{"compound": "copper niobium oxide (CuNbO3)", "space_group": "C2/m, #12", "system": "biaxial ε∥ = +2.4%, (001) plane", "method": "r2SCAN meta-GGA", "remark": "without LO-TO splitting", "highest zone-center phonon frequency [cm-1]": 891}
{"compound": "Sr2VMoO6", "space_group": "I4/mmm", "method": "r2SCAN+U", "quadrupole coupling size (V) [MHz]": 6.41, "highest NQR line (V) [MHz]": 1.34}